Computed values

* potassium cerium indium bromide (K₂CeInBr₈) (No. 10): r²SCAN+U formation energy from the elements -1.71 eV atom⁻¹
* intermetallic Mg₆AlBi (No. 38): r²SCAN shear modulus μ 15.8 GPa, modulus of elasticity 42.2 GPa, Poisson's ratio (μ) 0.34, calculated density 3.50 g/cm^3, hydrostatic bulk modulus 43.8 GPa, universal anisotropy index A^U 0.42
* KLiSbBr₆ (No. 149): HSE calculated energy band gap 0.66 eV
* SiSeS (No. 46), valence-band holes: r²SCAN+SOC Seebeck coefficient (1e+18 cm⁻³ doping, 900 K) 749 μV K⁻¹, Seebeck coefficient (1e+19 cm⁻³ doping, 900 K) 551 μV K⁻¹, Seebeck coefficient (1e+20 cm⁻³ doping, 900 K) 352 μV K⁻¹, Seebeck coefficient (1e+21 cm⁻³ doping, 900 K) 155 μV K⁻¹
* intermetallic Hf₂Zr₂Ti₃ (No. 12): r²SCAN plasma energy 2.94 eV, r.m.s. Fermi speed 2.47 ×10⁵ m/s, ρλ 15.1 ×10⁻¹⁶ Ω m², lowest free-carrier plasma energy 2.31 eV, maximum plasma frequency 3.23 eV, ρ0λ along the best axis 12.8 ×10⁻¹⁶ Ω m²
* zinc beryllium telluride (ZnBeTe₂) (No. 122), temperature: 300, mass of: Zn, mass: 9.0: Boltzmann equation in r²SCAN, with Zn's mass set to 9 directionally averaged κL at 300 K from the r2SCAN phonon BTE with one element's mass altered 33.78 W/m-K, phonon thermal conductivity κph in the highest-κ direction at 300 K, from the Boltzmann equation with r2SCAN and a modified mass for one element 34.71 W/m-K, lowest directional κL at 300 K (r2SCAN, phonon BTE, mass of one element altered) 31.91 W/m-K, lattice thermal conductivity anisotropy κ_max/κ_min at 300 K with one element's mass changed (BTE, r2SCAN) 1.09, r2SCAN BTE isotope-pure κph at T = 300 K, averaged over directions, with one element assigned a different mass 41.48 W/m-K, mean fractional linewidth ⟨Γ/ω⟩ at T = 300 K from the phonon BTE (r2SCAN, one element assigned a different mass) 0.55 %
* Ge_Ga at the Pt(001)/GaN(0001) interface, 2D concentration of 0.71×10¹⁴ atoms per cm²: r²SCAN (remark: an idealized interface; this method failed its lab check on Si and Ge) change in the conduction-band Schottky barrier with dopant segregation (doped − undoped) -0.07 eV
* TiFeSb (F-43m): r²SCAN Fe–Sb nearest-neighbor distance 2.60 Å, Ti–Fe nearest-neighbor distance 2.60 Å
* silver indium gallium selenide (Ag₂InGaSe₄) (No. 82): r²SCAN r2SCAN electronic dielectric constant 8.03
* magnesium cobalt boride (MgCo₂B₂) (No. 139), (103) surface plane, Co-terminated, with B beneath: r²SCAN mean of the two principal surface stresses (tension positive) 1.1 N/m
* La4NAsSb2 (P2/m): GGA-PBEsol bulk modulus 72 GPa
* Sc8Ni2Al (C2/m): r²SCAN average net Bader charge per Sc atom 0.90 e, average net Bader charge per Ni atom -2.59 e, average net Bader charge per Al atom -2.02 e